| formula | space group | case | method | remark | result |
|---|---|---|---|---|---|
| Ti2IrGa | Cmmm | - | r2SCAN | - | interband contribution to ε2 at 3 eV 16; interband contribution to ε2 at 5 eV 12 |
| Mo(110) on Pd2Si(11−21) (Fe2P structure) | - | - | r2SCAN+rVV10 | - | separation work 3.97 J m⁻²; work of adhesion Wad (at most 2γ_metal) 3.97 J m⁻²; Young contact angle θY 80 deg; interfacial separation 1.96 Å |
| La6BiP2S3 | C2/m, #12 | - | r2SCAN+rVV10 | - | shear modulus μ 42.8 GPa; Young's modulus of elasticity 108 GPa; Poisson's ratio (μ) 0.26; ρ 5.96 g/cc; modulus of hydrostatic compression 75.2 GPa; A^U 1.3 |
| BaGa2Al4 | Cmmm, #65 | - | PBEsol | - | volume 20.6 Å^3/atom |
| WCrNi | Imma, #74 | - | PET-OMat-S (machine-learned potential) | - | volume 12.6 Å^3/atom |
| ZrCu2Zn3 | P6/mmm, #191 | - | r2SCAN | - | main component Vzz of the EFG tensor at Zr 3.99 ×10²¹ V/m²; Zr quadrupolar asymmetry parameter ηQ 0.00; absolute value of the nuclear quadrupole coupling constant of zirconium 17.0 MHz; maximum zirconium nuclear quadrupole resonance (NQR) frequency 5.09 MHz; main component Vzz of the EFG tensor at Cu -3.02 ×10²¹ V/m²; Cu quadrupolar asymmetry parameter ηQ 0.00 |
| TbTmGeCl2 | P3m1, #156 | - | r2SCAN+rVV10 shifted to the HSE06 gap | - | ordinary index no at 589 nm (E ⊥ c) 2.18; refractive index along the c axis at 589 nm 3.15 |
| TaNi3 | Pmmn, #59 | ε_[100] = +2%, uniaxial | EAM (force field) | - | strain energy 3.674 meV per atom; uniaxial tensile stress (negative in compression) 5.037 GPa |
| Zr(0001) on scheelite-structured LiYF4(112) | - | - | r2SCAN+rVV10 | - | interfacial separation 1.81 Å |
| Y3Ge6N11 | P4bm | - | r2SCAN | - | m* of holes parallel to the (001) plane 4.0 m₀; hole mass parallel to the c-axis 1.3 m₀ |
| C4H12Br4FeAs | F-43m, #216 | strained +4.5% in shear between [001] and [110] | revPBE0 | - | magnetic moment per atom 0.23 Bohr magnetons per atom |
| AgGe2Te3 | Immm, #71 | - | r2SCAN+rVV10 | - | shear modulus μ 27.1 GPa; Young's modulus of elasticity 70.9 GPa; Poisson's ratio (μ) 0.31; ρ 6.99 g/cc; modulus of hydrostatic compression 60.6 GPa; A^U 0.78 |
| LiPrPtSn | F-43m, #216 | - | r2SCAN | 4f levels left out | calculated min. direct gap 1.46 eV; calculated energy gap including spin-orbit interaction 0.81 eV; calculated direct band gap with SOC 1.34 eV |
| Cr6C3N | C2/m, #12 | - | r2SCAN | - | average Bader charge of Cr 1.05 e; average Bader charge of C -1.55 e; average Bader charge of N -1.63 e |
| LaPt4B | P6/mmm, #191 | - | r2SCAN | - | crystal elongation from the Wulff construction 1; equilibrium crystal shape (ECS) flatness 1.06; largest {hkl} Wulff area fraction 44 %; area-averaged γ of the equilibrium crystal shape (ECS) 1.508 J m⁻²; formation energy of a 5 nm nanoparticle -0.689 eV per atom; sphericity Ψ of the equilibrium particle shape 0.96 |
| Nb4Mo3Ni2 | P-3m1, #164 | lattice fixed to that of Nb4Mo3Ru2 | r2SCAN | - | nearest-neighbor distance averaged over all atoms 2.669 Å; average of the 8 shortest interatomic distances from the Ni site 2.753 Å |
| YSeI | Pmmn, #59 | (001)-plane biaxial strain: -1% | optB88-vdW | without LO-TO splitting | highest-frequency Γ mode without LO–TO splitting 208 cm^-1 |
| C16H12Br2N4Zn | P-1, #2 | - | r2SCAN+rVV10 | - | E_form -0.06 eV per atom |
| CmTa2O7 | C2/m, #12 | - | r2SCAN | - | Cm 6d partial density of states at the Fermi level per eV per Cm atom 0.019; Cm 5f partial density of states at the Fermi level per eV per Cm atom 0.52; PDOS(EF) of tantalum 5d orbitals per eV per atom of Ta 0.019; PDOS(EF) of oxygen 2p orbitals per eV per atom of O 0.18 |
| Nd3NiAlS7 | P63 | - | r2SCAN | - | mean force-constant self-term for Nd 124 N/m; mean force-constant self-term for Ni 80 N/m; mean force-constant self-term for Al 219 N/m; mean force-constant self-term for S 120 N/m |
| BaRhAuBi2 | P2_1/m, #11 | - | r2SCAN+rVV10 | - | main component Vzz of the EFG tensor at Ba 1.86 ×10²¹ V/m²; Ba quadrupolar asymmetry parameter ηQ 0.54; absolute value of the nuclear quadrupole coupling constant of barium 10.6 MHz; maximum barium nuclear quadrupole resonance (NQR) frequency 5.56 MHz; main component Vzz of the EFG tensor at Rh -1.63 ×10²¹ V/m²; Rh quadrupolar asymmetry parameter ηQ 0.21 |
| LaNiZn(11-21) surface | P-62m, #189 | outermost layer a half layer of Zn, subsurface Ni and, on the other side, outermost layer a half layer of Zn, subsurface 2 Ni | r2SCAN | - | avg. surface energy γs 1.06 J m⁻²; mean surface stress (fxx + fyy)/2 (tension positive) 0.9 N/m |
| MgS | R3m, #160 | - | r2SCAN | - | lowest optical-branch frequency at the BZ center (negative for an imaginary mode) 79.44 cm^-1 |
| Na3Pu2VSe6 | C2/m, #12 | - | r2SCAN | - | DOS at the Fermi level (SOC included) 0.31 per eV per atom |